Simulation summary

Formula & Symmetry & Functional & Result \\
\hline
Nb₃VPt₈ & Immm & r²SCAN & unit cell volume (Z = 2) 381.2 Å³ \\
TiTaSe4 & C2/m & PET-OMAD-S (machine-learned potential) & unit cell volume (Z = 4) 576.6 Å³ \\
BaTi₂HfO₆ & R3 & PET-OMat-S (machine-learned potential) & unit cell volume (hexagonal axes) 384.7 Å³; number of atoms in the cell 30 \\
SrBiS₂F & P4/nmm & HSE06+D3 & unit cell volume 218.6 Å³; number of formula units Z 2 \\
Y₂Ni₂I & Cmcm & r²SCAN+rVV10 & unit cell volume (20 atoms) 455.2 Å³; volume per atom 22.76 Å³ \\
TaSi₃C₂Ge₂ & P3m1 & GGA-PBEsol & unit cell volume 124.3 Å³; number of formula units Z 1 \\
Ga-III & I4/mmm & r²SCAN+SOC & unit cell volume (2 atoms) 35.75 Å³ \\
ordered Ta₂Al₀.₅Ga₀.₅ & I422 & GGA-PBEsol & unit cell volume (12 atoms) 199.7 Å³ \\
Sc₄CSe₃ & Cmmm & HISS & unit cell volume 292.2 Å³; number of atoms in the cell 16 \\
Mn₃InAl₅ & P4/nmm & r²SCAN & unit cell volume 1113 Å³; number of formula units Z 8 \\
LuScAl₂O₆ & P4/mmm & SevenNet-0 (machine-learned potential) & unit cell volume 98.59 Å³; number of atoms in the cell 10 \\
HfGeTi₂O₈ & P422 & GGA-PBE & unit cell volume (Z = 1) 121.8 Å³ \\
Sr₂Au₆Al & Fm3̄m & r²SCAN & unit cell volume 800.6 Å³; number of atoms in the cell 36; volume per atom 22.24 Å³ \\
half-Heusler TbNiSb & - & r²SCAN & unit cell volume 253.9 Å³; number of atoms in the cell 12 \\
Ba₂CrAmO₆ & Fm3̄m & r²SCAN+U & unit cell volume 565.6 Å³; number of formula units Z 4 \\
GeO2 & C2221 & MACE-MPA-0 (machine-learned potential) & unit cell volume (24 atoms) 414.9 Å³ \\
Sc₄Bi₃Te & Cmmm & r²SCAN & unit cell volume 427.7 Å³; number of atoms in the cell 16; volume per atom 26.73 Å³ \\
Cs₈OCl₃F₃ & R3̄m & r²SCAN+rVV10 & unit cell volume (hexagonal axes, 45 atoms) 1550 Å³; volume per atom 34.44 Å³ \\
Ti₃Ni₂Al₄ & C222 & DFT-LDA & unit cell volume (18 atoms) 256.1 Å³; volume per atom 14.23 Å³ \\
WSi₃O₈ & C222 & CHGNet 0.3.0 (machine-learned potential) & unit cell volume 239.6 Å³; number of formula units Z 2 \\
K₂NbSbO₆ & Fm3̄m & GGA-PBEsol & unit cell volume 503.2 Å³; number of atoms in the cell 40 \\
SrCd₂P₂ & P3̄m1 & SevenNet-l3i5+D3(BJ) (machine-learned potential) & unit cell volume (5 atoms) 116.6 Å³ \\
Bi₃SbNb₄O₁₆ & P1 & r²SCAN & unit cell volume 331.4 Å³; number of formula units Z 1; volume per atom 13.81 Å³ \\
GaSnBrCl₄ & C2/m & r²SCAN+rVV10 & unit cell volume 912.5 Å³; number of atoms in the cell 28 \\